Computed values

DFT (r2SCAN) gives W2RhIr2B5 in Imm2 a B 2p orbital occupancy per atom of 2.5 and an occupied B 2p band center relative to the Fermi level of -5.37 eV.